First-principles data

Hg2S6SeZn5 (Cm), N-on-S substitution (N_S) (site 1 of 6), 16.7% N doping; DFT-LDA (remark: doubtful); net spin magnetisation per cell: 0.173 Bohr magnetons; largest local spin magnetic moment μ_spin: 0.086 Bohr magnetons
cobalt nickel gold nitride (CoNi2AuN) (P4/mmm); r2SCAN meta-GGA; ε2^inter(0.5 eV): 50; ε2^inter(0.75 eV): 30; ε2^inter(1 eV): 28; ε2^inter(1.25 eV): 22; ε2^inter(1.5 eV): 17; ε2^inter(2 eV): 16
lanthanum magnesium palladium silicide (La2MgPd3Si4) (P-4m2); r2SCAN meta-GGA; ρλ along the worst axis: 39.3 ×10⁻¹⁶ Ω m²
ordered Ba3Si0.5Ge0.5O (Imm2), external pressure of 2 GPa; DFT (PBEsol) (remark: without LO-TO splitting); highest Γ-point phonon frequency: 331 cm-1
monoclinic O2Zr, Cl–Ta defect pair (Cl_O–Ta_Zr); HSE06 hybrid DFT; metastable transition level (3+/4+) above Ev: 0.67 eV; metastable transition level (3+/4+) below Ec: 4.53 eV; metastable triple donor level (2+/3+) above Ev: 0.13 eV; metastable triple donor level (2+/3+) below Ec: 5.08 eV; metastable acceptor level (1-/0) above Ev: 5.05 eV; metastable acceptor level (1-/0) below Ec: 0.16 eV
ordered Zn0.25Hg0.75Se0.5Te0.5 (Cmm2); DFT (PBEsol); heat of formation: -0.2 eV/atom
film of HoTl (110) on La2TiO5 (010); r²SCAN+rVV10 (remark: this method failed a lab check: work of separation); interfacial work of separation: 1.72 J m-2
Sr-Mg-Pt-In compound SrMg2PtIn (I4mm); r2SCAN meta-GGA; Sr 4d projected DOS at the Fermi level (states/eV per Sr atom): 0.66; Pt 5d projected DOS at the Fermi level (states/eV per Pt atom): 0.19; In 5s projected DOS at the Fermi level (states/eV per In atom): 0.053; In 5p projected DOS at the Fermi level (states/eV per In atom): 0.92
film of Ba2SnO4 (001) on PrScO3 (101); r²SCAN+rVV10; interfacial work of separation: 2.23 J m-2; minimum interfacial distance: 2.08 angstrom; interfacial dipole: -1.25 eV
EuRu2Si2 (I4/mmm); r2SCAN meta-GGA; single-axis rms displacement u_rms (Eu, 298 K): 0.078 angstrom; single-axis rms displacement u_rms (Ru, 298 K): 0.061 angstrom; single-axis rms displacement u_rms (Si, 298 K): 0.070 angstrom
Fe3B7O13I (R3c); r²SCAN+U; I 5p orbital occupancy per atom: 5.5; normalized first moment of the occupied I 5p projected density of states about the VBM: -2.20 eV
hafnium niobium carbide (HfNb2C3) (P-3m1); r2SCAN meta-GGA; magnetic moment per atom: 0.0 μB/atom
potassium copper chromium telluride (K2Cu2CrTe4) (C2/m); r²SCAN+rVV10; average QTAIM atomic volume of K: 21.4 Å3; average QTAIM atomic volume of Cu: 14.8 Å3; average QTAIM atomic volume of Cr: 12.5 Å3; average QTAIM atomic volume of Te: 38.7 Å3
otavite (CCdO3) (R-3c); the Bethe-Salpeter equation for an X-ray absorption spectrum (on r²SCAN's bands); BSE-calculated cross-section σ at the first peak of the carbon K-edge NEXAFS spectrum: 8.80 Mb
As2CsGa2O7Rb (Imm2); r2SCAN meta-GGA; r²SCAN energy gap without spin-orbit interaction: 4.14 eV
sodium tantalum nitride (NaTa3N5) (Cmcm); r2SCAN meta-GGA; DOS at EF: 0.26 per eV per atom
N3SiTi4 (P6_3/mmc); r2SCAN meta-GGA; root mean square atomic displacement (Ti, ∥ c, 298 K): 0.058 angstrom; u_rms of Ti perpendicular to c at 298 K: 0.057 angstrom; root mean square atomic displacement (Si, ∥ c, 298 K): 0.054 angstrom; u_rms of Si perpendicular to c at 298 K: 0.108 angstrom; root mean square atomic displacement (N, ∥ c, 298 K): 0.060 angstrom; u_rms of N perpendicular to c at 298 K: 0.058 angstrom
lanthanum magnesium palladium silicide (LaMgPdSi2) (I-4m2); r2SCAN meta-GGA (remark: metallic, and in good metals electrons carry most of the heat); electronic part of the thermal conductivity at 300 K derived from the electrical resistivity via the W–F law: 44 W/m·K; Pugh ratio (K/G): 1.54; compressional wave velocity: 5.73 km/s; speed of sound (transverse waves): 3.38 km/s; mean sound velocity vm: 3.75 km/s; Debye temperature: 416 K; amorphous limit of the lattice thermal conductivity: 0.96 W/m·K
tungsten vanadium carbide (WV4C5) (P3m1); DFT (PBEsol); mean atomic volume: 10 Å³ per atom
AsCaNNi2 (Cmcm); r2SCAN meta-GGA; plasma energy: 2.14 eV; root-mean-square Fermi velocity: 2.20 ×10⁵ m/s; figure of merit ρ0λ: 26.1 ×10⁻¹⁶ Ω m²; smallest intraband plasma frequency: 1.67 eV; maximum Drude plasma frequency: 2.76 eV; resistivity–mean free path product along the best axis: 17.2 ×10⁻¹⁶ Ω m²
AlO6ScTe (P-31c), Ce-on-Sc substitution (Ce_Sc); r²SCAN with HSE06 band edges; donor level (0/1+) above Ev: 3.34 eV; donor level (0/1+) below Ec: 1.95 eV
Ca2N2S (C2/c); DFT-LDA; mean atomic volume: 16 Å³ per atom
orthorhombic Sb2Se3, F-on-Se substitution (F_Se), on the 4c site with fractional coordinates (0.37, 0.25, 0.55); r²SCAN+rVV10 with HSE06 band edges (remark: further charges may be stable); zero-phonon line energy E_ZPL for capture of a hole by the defect with charge -1: 0.93 eV; relaxation energy E_rel (hole capture, initial charge -1): 0.58 eV; average phonon energy ⟨ħω⟩ for hole trapping at a defect of charge -1: 10 meV; lower bound on the Huang–Rhys factor S for hole capture in charge state -1: 58.2; classical activation barrier to radiationless hole capture at a centre of charge -1: 0.06 eV
bismuth nickel manganese oxide (Bi2NiMnO6) (C2/c); r²SCAN+U; hull distance: 15 meV atom⁻¹; D_calc: 8.87 g cm⁻³; SOC-corrected formation energy: -1.405 eV/atom